Calculations on W2OF8 (space group P1) with r²SCAN+U+rVV10 and HSE06 yield a strongest IR peak position of 390 cm^-1, an integrated intensity of the strongest infrared absorption band of 472 km/mol, a total intensity of the IR-active modes of 3620 km/mol and a highest polar LO phonon frequency of 925 cm^-1.